Computed values

Ce2Ru2Al2C (C2/m, monoclinic)
functional: PBEsol
E_form: -0.37 eV/atom

Sc2GeO (P6_3/mmc, hexagonal)
functional: MACE-MPA-0 (machine-learned potential)
E_form: -1.82 eV/atom

KMo2Br11 (P-1, triclinic)
functional: r²SCAN+U+rVV10
E_form: -0.70 eV/atom

La2Pd2Au3 (C2/m)
functional: r2SCAN
E_form: -0.83 eV/atom

YNi3Ag2 (P6/mmm, hexagonal)
functional: HSE06
E_form: 0.00 eV/atom

WGeSi (F222)
functional: LAK
E_form: 0.19 eV/atom

Y2MgAu (P4/mmm, tetragonal)
functional: r2SCAN
E_form: -0.51 eV/atom

Y5RhS4 (I4/mmm, tetragonal)
functional: r2SCAN
E_form: -1.95 eV/atom

ScAuPb (F-43m, cubic)
functional: r2SCAN
E_form: -0.66 eV/atom

Cs4Bi2CuCl12 (C2/m, monoclinic)
functional: r²SCAN+U+rVV10
E_form: -1.65 eV/atom

C24H32N2O4 (P-1, triclinic)
functional: r²SCAN+rVV10
E_form: -0.19 eV/atom

La6Bi5Sb (C2/m, monoclinic)
functional: r²SCAN+rVV10
E_form: -1.34 eV/atom